When Al7P2As3Sb2 (space group R3m) is calculated with DFT-PBEsol, the conventional cell volume (hexagonal axes, 42 atoms) is 1000 Å³ and the volume per atom is 23.81 Å³.

When Sc4ZrCu5 (space group P4/mmm) is calculated with DFT-r2SCAN, the unit cell volume is 170.2 Å³ and the number of formula units Z is 1.

When MoPtSi (space group Pnma) is calculated with DFT-r2SCAN, the cell volume V (Z = 4) is 173.2 Å³.

When PbCd3TeSSe2 (space group Cm) is calculated with PET-OMat-S (machine-learned potential), the cell volume V (16 atoms) is 511.5 Å³.

We ran GFN1-xTB (tight binding) on GaAl2P3 (space group P3m1) and found that its volume of the conventional unit cell is 130.6 Å³ and its number of formula units Z is 1.

We ran DFT-r2SCAN on AlGe (space group P21/c) and found that its cell volume (8 atoms) is 168.4 Å³ and its volume per atom is 21.05 Å³.

We ran DFT-PBE on K2MnCl6 (space group Fm-3m) and found that its unit cell volume is 972.4 Å³ and its number of atoms in the cell is 36.

When bismuth dioxide (space group C2/c) is calculated with DFT-r2SCAN, the cell volume V (24 atoms) is 343.0 Å³ and the volume per atom is 14.29 Å³.

When HgCd2ZnSb4 (space group P21) is calculated with DFT-r2SCAN, the cell volume V is 451.2 Å³, the number of formula units Z is 2 and the volume per atom is 28.20 Å³.

When Ti2NbGe (space group P21/m) is calculated with r2SCAN+D3(BJ)-ATM, the unit cell volume is 129.1 Å³ and the number of atoms in the cell is 8.

When Sc3GaAl3Ge2 (space group P-62m) is calculated with AM05, the cell volume V is 157.0 Å³ and the number of formula units Z is 1.

When wurtzite gallium arsenide is calculated with PET-MAD-S 1.6 (machine-learned potential), the cell volume is 91.36 Å³, the number of atoms in the cell is 4 and the volume per atom is 22.84 Å³.